Computed values

Formula  Symmetry  Theory  Result
PbGe  F$\bar{4}$3m, No. 216  PBEsol  unit-cell volume (Z = 4) 251.3 Å³
Al$_5$Ga$_2$P$_4$Sb$_3$  R3m, No. 160  PET-OMat-S (machine-learned potential)  unit-cell volume (hexagonal axes, Z = 3) 1032 Å³; volume per atom 24.58 Å³